Simulation summary

PET-OMAD-S (machine-learned potential) gives orthorhombic Nb3V2N5 in Amm2 a cell volume of 195.8 Å³, a number of atoms in the cell of 20 and a volume per atom of 9.789 Å³.
SevenNet-0 (machine-learned potential) predicts that monoclinic Mg2CdHg2S2Te3 in Cm has a cell volume of 623.9 Å³, a number of atoms in the cell of 20 and a volume per atom of 31.20 Å³.
DFT-PBEsol predicts that CaCuPtSi2 in I-4m2 has a unit cell volume of 164.7 Å³ and a number of formula units Z of 2.
r2SCAN+rVV10 gives monoclinic TaNi2Se3 in P21/m a unit cell volume of 230.4 Å³ and a number of atoms in the cell of 12.
MACE-MPA-0 (machine-learned potential) gives monoclinic Ge3Sb2Se3Te3 in C2/m a cell volume of 609.8 Å³ and a number of atoms in the cell of 22.
DFT-r2SCAN gives tetragonal Li2BaGeO4 in I-42m a volume of the unit cell (16 atoms) of 207.7 Å³.
PET-OMAD-S (machine-learned potential) predicts that orthorhombic GaAl2As2Sb in Imm2 has a cell volume of 296.3 Å³ and a number of formula units Z of 2.
r2SCANh predicts that monoclinic KLi2NbO4 in Cc has a unit cell volume (32 atoms) of 431.4 Å³.